DFT results

Formula & Symmetry & Functional & Remark & Result \\
\hline
ZnGa2PbN4 & Pmm2, No. 25 & DFT-LDA & - & unit cell volume 100.2 Å³; number of formula units Z 1 \\
Ti$_2$NbAl$_3$ & Cmmm & HSEsol+SOC & - & unit cell volume (Z = 2) 189.9 Å³ \\
RaSrAmSbO$_6$ & P-1 & r2SCAN meta-GGA & - & unit cell volume 310.4 Å³; number of atoms in the cell 20 \\
Cd$_2$AsSe$_4$F & Pbcn & r²SCAN+rVV10 & - & unit cell volume 1502 Å³; number of formula units Z 8 \\
Rb$_2$GdTmS$_4$ & P-3m1 & r²SCAN+rVV10 & - & unit cell volume (Z = 1) 214.2 Å³ \\
Ni$_5$SbSe$_2$ & I4/mmm & r2SCAN meta-GGA & - & unit cell volume 253.1 Å³; number of formula units Z 2 \\
CuFeSeTe & Pmm2 & rev-vdW-DF2 & - & unit cell volume (Z = 1) 86.10 Å³ \\
ScNbGaC & P6$_3$mc & r2SCAN meta-GGA & - & unit cell volume 123.4 Å³; number of formula units Z 2; volume per atom 15.43 Å³ \\
CrMn$_2$Al & P4/mmm & DFT (PBEsol) & - & unit cell volume 45.34 Å³; number of atoms in the cell 4 \\
PdMg$_5$ & P-62m & SevenNet-0 (machine-learned potential) & - & unit cell volume (Z = 1) 118.7 Å³ \\
GaAl$_2$Sb$_3$ & C222$_1$ & PET-OMat-S (machine-learned potential) & - & unit cell volume (24 atoms) 724.2 Å³ \\
Cs2PdTe2 & Immm & r2SCAN meta-GGA & - & unit cell volume (10 atoms) 390.5 Å³ \\
Cs2LiTlCl6 & Fm-3m & DFT (PBEsol) & - & unit cell volume 1101 Å³; number of formula units Z 4; volume per atom 27.51 Å³ \\
CePtSn & P-62m & r2SCAN meta-GGA & - & unit cell volume 209.1 Å³; number of atoms in the cell 9; volume per atom 23.23 Å³ \\
CaZnGa & P63/mmc & DFT-LDA & - & unit cell volume 116.7 Å³; number of formula units Z 2 \\
inverse trirutile Cr$_2$WO$_6$ & - & HSE06 hybrid DFT & - & unit cell volume (18 atoms) 185.6 Å³ \\
ThHg2 & P63/mmc & DFT (PBEsol) & - & unit cell volume (Z = 2) 149.4 Å³ \\
CaLaNi$_{10}$ & P6/mmm & r2SCAN meta-GGA & - & unit cell volume 164.3 Å³; number of formula units Z 1 \\
alpha-Nb$_2$C & Pnma & r2SCAN meta-GGA & - & unit cell volume (12 atoms) 168.9 Å³ \\
L12 MgAg$_3$ & - & EAM (force field) & - & unit cell volume 72.68 Å³; number of formula units Z 1 \\
RbZn$_2$F$_6$ & P-31m & r2SCAN meta-GGA & - & unit cell volume 146.9 Å³; number of atoms in the cell 9 \\
ordered CuS$_{0.6}$Se$_{0.4}$ & R3m & DFT (PBE) & - & unit cell volume (hexagonal axes) 568.1 Å³; number of atoms in the cell 30 \\
Zr2O & P-31m & r²SCAN+rVV10 & - & unit cell volume 141.9 Å³; number of formula units Z 3 \\
PtCoO2 & R-3m & DFT (PBEsol) & - & unit cell volume (hexagonal axes, 12 atoms) 121.0 Å³ \\
SrFe2HfO6 & Imm2 & SevenNet-0 (machine-learned potential) & not the ground state & unit cell volume (20 atoms) 239.5 Å³ \\
Tl$_3$CoCl$_6$ & R-3 & r²SCAN+U & - & unit cell volume (hexagonal axes, Z = 3) 820.8 Å³ \\
Fe2P-type Pt$_2$Ge & - & DFT-LDA & - & unit cell volume 134.0 Å³; number of atoms in the cell 9 \\
Rb$_5$AsS$_4$F$_2$ & Amm2 & r²SCAN+rVV10 & - & unit cell volume (Z = 2) 739.0 Å³ \\
LuTi$_5$ & P6/mmm & DFT (PBE) & - & unit cell volume 120.7 Å³; number of atoms in the cell 6 \\
Pb$_2$HgS$_3$ & Cmcm & PET-MAD-S 1.6 (machine-learned potential) & - & unit cell volume 606.3 Å³; number of formula units Z 4 \\
PbHg$_4$Se$_5$ & Imm2 & PET-MAD-S 1.6 (machine-learned potential) & - & unit cell volume 630.7 Å³; number of formula units Z 2 \\
Sr2IrPtN2 & Pmmm & MS-B86bl & - & unit cell volume (Z = 1) 114.2 Å³; volume per atom 19.04 Å³ \\